Simulation summary

| Compound | Space group | Case | Method | Remark | Result |
|---|---|---|---|---|---|
| HfVSn2S8 | #156 | (0001)-plane biaxial strain: +0.5% | r2SCAN+D3(BJ) | - | net moment 0.08 μB per atom |
| Cs2AlRe(CN)6 | #225 | - | r2SCAN+rVV10 | - | shear modulus 23 GPa; Young's modulus 64 GPa |
| LiMnIO6 | #149 | - | r²SCAN | - | energy above hull 18 meV/atom; cohesive energy 3.78 eV/atom; density 4.72 g/cm³; formation energy with spin-orbit coupling -1.201 eV/atom |
| TaRhCo2 | #123 | - | revTPSS | doubtful: it includes the strain energy of another functional's geometry | energy of formation -0.33 eV per atom |
| Rh2VGe | I4/mmm | - | r²SCAN | - | log moment slope with log volume 1.15; hydrostatic bulk modulus 224 GPa |
| K2UTiS6 | #8 | - | r2SCAN shifted to the HSE06 gap | - | calculated onset above band gap 0.14 eV; onset of direct absorption at 10 per μm 1.24 eV; direct absorption at 589 nm 32 per μm; efficiency of an ideal solar cell 0.5 μm thick by direct absorption 26.3 % |
| Gd(SH)2Cl | #11 | - | r2SCAN+rVV10 | - | hole mass (along b) 0.57 m_e; hole mass (at 8° from [10−1]) 1.3 m_e; hole mass (at 10° from [101]) 2.2 m_e |
| Li3YPt2In2 | #166 | - | r²SCAN | - | volume 18.8 Å³ per atom |